First-principles data

TiIrCoAl (space group Pmmm); PBEsol; conventional cell volume (4 atoms) 52.69 Å³
Ge2SiN4 (space group R-3); r²SCAN; unit-cell volume (hexagonal axes) 1467 Å³; number of atoms in the cell 126